Computed values

PET-OMat-S (machine-learned potential) run on trigonal Sn5Ge4Si3 [P3m1] finished: volume of the unit cell (Z = 1) = 335.0 Å³, volume per atom = 27.92 Å³